r²SCAN gives Ag2Au3Zn3 (Immm) a mean imaginary part of the interband dielectric function from 800 to 2500 nm of 27.